crystal, symmetry, method, result
BaCu, P6₃/mmc, r2SCAN meta-GGA, unit cell volume (Z = 4) 287.0 Å³
Ni₂CuGa, Fm-3m, r2SCAN meta-GGA, unit cell volume 181.1 Å³; number of atoms in the cell 16
NaCr2ThO8, I-4m2, r2SCAN+U, volume of the conventional unit cell 332.2 Å³; number of formula units Z 2
GdAgOSe, P4/nmm, DFT (PBEsol), unit cell volume (Z = 2) 143.0 Å³
RhReAs₂Te₂, Pc, r2SCAN+rVV10, unit cell volume (Z = 2) 243.0 Å³; volume per atom 20.25 Å³
TaS₂H, R3m, rev-vdW-DF2, conventional cell volume (hexagonal axes) 180.8 Å³; number of atoms in the cell 12
NaLi₂N, I-4m2, WC, volume of the unit cell (Z = 2) 114.2 Å³; volume per atom 14.27 Å³
KLiTiTe₃, P2₁/m, r2SCAN+rVV10, unit-cell volume (12 atoms) 346.4 Å³
RuPt, R-3m, DFT (PBEsol), "conventional cell volume (hexagonal axes, 6 atoms) 84.95 Å³"
Ta₄Nb₄Mo, I4/mmm, PET-OMAD-S (machine-learned potential), unit cell volume 311.6 Å³; number of formula units Z 2
Lu₂ScF₉, R-3, PET-MAD-S 1.6 (machine-learned potential), unit cell volume (hexagonal axes) 472.8 Å³; number of atoms in the cell 36; volume per atom 13.13 Å³
HfZr₅N₅, C2/m, r2SCAN meta-GGA, volume of the unit cell (Z = 2) 287.9 Å³